Calculated properties

AgCuSn2 (P3m1, No. 156) by DFT-PBEsol => volume of the conventional unit cell (Z = 3) 243.0 Å³
Zr4Co3In16 (P4/mmm, No. 123) by DFT-r2SCAN => unit-cell volume 482.5 Å³, number of atoms in the cell 23, volume per atom 20.98 Å³